Calculated properties

cubic Sc6Zn23Si (Fm-3m, No. 225) | r2SCAN | real dielectric function ε1(633 nm): -4.3 | Im(ε) at 633 nm: 23
monoclinic FePdP6 (C2/m, No. 12) | r2SCAN | real dielectric function ε1(633 nm): 22 | Im(ε) at 633 nm: 15
cubic Zr4Re2N (Fd-3m, No. 227) | r2SCAN | real dielectric function ε1(633 nm): -0.98 | Im(ε) at 633 nm: 29
Ti8Al4CO3 (P-3m1) | r2SCAN | real dielectric function ε1(633 nm): 2.9 | Im(ε) at 633 nm: 23
rhombohedral Sc2InS (R-3m, No. 166) | r2SCAN | real dielectric function ε1(633 nm): -2.5 | Im(ε) at 633 nm: 21
Dy2Tl (Pmmn) | r2SCAN | real dielectric function ε1(633 nm): -0.08 | Im(ε) at 633 nm: 18
monoclinic Ba3In4Ge2 (C2/m, No. 12) | r2SCAN | real dielectric function ε1(633 nm): 3.8 | Im(ε) at 633 nm: 17
tetragonal PdCu6Au (P4/mmm, No. 123) | r2SCAN | real dielectric function ε1(633 nm): -13 | Im(ε) at 633 nm: 13
monoclinic Pd3Au2Zn2 (C2/m, No. 12) | r2SCAN | real dielectric function ε1(633 nm): -5.2 | Im(ε) at 633 nm: 14
Sc6PtSb2 (P-62m) | r2SCAN | real dielectric function ε1(633 nm): -0.03 | Im(ε) at 633 nm: 12
orthorhombic Sr3Sn4 (Cmcm, No. 63) | r2SCAN | real dielectric function ε1(633 nm): 5.0 | Im(ε) at 633 nm: 22
ErCuSb2 (P4/nmm) | r2SCAN | real dielectric function ε1(633 nm): 5.4 | Im(ε) at 633 nm: 17